Calculated properties

| compound | space group | theory | result |
|---|---|---|---|
| YFe2Co | R-3m, No. 166 | r2SCAN | E_above_hull 56 meV atom⁻¹; E_coh 4.61 eV per atom; electronic DOS g(EF) 0.46 per eV per atom; γ_band 4.36 mJ/(mol K²); ρ 6.96 g/cm3 |
| MgMnCr4Se8 | F-43m, No. 216 | r2SCAN | 50 K vibrational entropy 38 J/(mol K); 100 K vibrational entropy 137 J/(mol K); 200 K vibrational entropy 315 J/(mol K); 298 K vibrational entropy 440 J/(mol K); 600 K vibrational entropy 675 J/(mol K); 1000 K vibrational entropy 851 J/(mol K) |